Simulation summary

C2H5BrN6PbS (space group P21/c); r2SCAN+SOC; SOC-induced valence-band spin splitting: 0.00 meV; spin-splitting coefficient αVB: 0.00 eV Å; conduction-electron spin splitting: 0.00 meV; spin-splitting coefficient α for conduction electrons: 0.00 eV Å
Al17O21N3 (space group P1, No. 1); r2SCAN+SOC; SOC-induced valence-band spin splitting: 1 meV; conduction-electron spin splitting: 0.00 meV
C6H10N4 (space group P21/c); r2SCAN+SOC; SOC-induced valence-band spin splitting: 0.00 meV; spin-splitting coefficient αVB: 0.00 eV Å; conduction-electron spin splitting: 0.00 meV; spin-splitting coefficient α for conduction electrons: 0.00 eV Å
C10H12Br2O4 (space group P21/c); r2SCAN+SOC; SOC-induced valence-band spin splitting: 0.00 meV; spin-splitting coefficient αVB: 0.00 eV Å; conduction-electron spin splitting: 0.00 meV; spin-splitting coefficient α for conduction electrons: 0.00 eV Å
full-Heusler Na2TlSb; r2SCAN+SOC; SOC-induced valence-band spin splitting: 0.00 meV; spin-splitting coefficient αVB: 0.00 eV Å; conduction-electron spin splitting: 0.00 meV; spin-splitting coefficient α for conduction electrons: 0.00 eV Å
CHN5O2 (space group P21, No. 4); r2SCAN+SOC; SOC-induced valence-band spin splitting: 2 meV; conduction-electron spin splitting: 0.00 meV
C10H14O5 (space group P-1, No. 2); r2SCAN+SOC; SOC-induced valence-band spin splitting: 0.00 meV; spin-splitting coefficient αVB: 0.00 eV Å; conduction-electron spin splitting: 0.00 meV; spin-splitting coefficient α for conduction electrons: 0.00 eV Å
NaYZn2F8 (space group I422, No. 97); r2SCAN+SOC; SOC-induced valence-band spin splitting: 0.00 meV; conduction-electron spin splitting: 0.00 meV
Ca3Cu2Br8 (space group C2/m, No. 12); r2SCAN+SOC; SOC-induced valence-band spin splitting: 0.00 meV; spin-splitting coefficient αVB: 0.00 eV Å; conduction-electron spin splitting: 0.00 meV; spin-splitting coefficient α for conduction electrons: 0.00 eV Å
Y3BSe6 (space group Cmc21, No. 36); r2SCAN+SOC; SOC-induced valence-band spin splitting: 0.00 meV; spin-splitting coefficient αVB: 0.06 eV Å; conduction-electron spin splitting: 0.00 meV
C12H10Hg (space group P21/c, No. 14); r2SCAN+SOC; SOC-induced valence-band spin splitting: 0.00 meV; spin-splitting coefficient αVB: 0.00 eV Å; conduction-electron spin splitting: 0.00 meV; spin-splitting coefficient α for conduction electrons: 0.00 eV Å
NaAuBr4·2H2O (space group Pnma, No. 62); r2SCAN+SOC; SOC-induced valence-band spin splitting: 0.00 meV; spin-splitting coefficient αVB: 0.00 eV Å; conduction-electron spin splitting: 0.00 meV; spin-splitting coefficient α for conduction electrons: 0.00 eV Å
Rb(H2S)(SH) (space group P-1); r2SCAN+SOC; SOC-induced valence-band spin splitting: 0.00 meV; spin-splitting coefficient αVB: 0.00 eV Å; conduction-electron spin splitting: 0.00 meV; spin-splitting coefficient α for conduction electrons: 0.00 eV Å
K2Ag2GeBr6 (space group C2/m, No. 12); r2SCAN+SOC; SOC-induced valence-band spin splitting: 0.00 meV; spin-splitting coefficient αVB: 0.00 eV Å; conduction-electron spin splitting: 0.00 meV; spin-splitting coefficient α for conduction electrons: 0.00 eV Å
Ba3MgGeN4 (space group Pnna, No. 52); r2SCAN+SOC; SOC-induced valence-band spin splitting: 0.00 meV; spin-splitting coefficient αVB: 0.00 eV Å; conduction-electron spin splitting: 0.00 meV; spin-splitting coefficient α for conduction electrons: 0.00 eV Å
Na2PbHfCl8 (space group P2/m, No. 10); r2SCAN+SOC; SOC-induced valence-band spin splitting: 0.00 meV; spin-splitting coefficient αVB: 0.00 eV Å; conduction-electron spin splitting: 0.00 meV; spin-splitting coefficient α for conduction electrons: 0.00 eV Å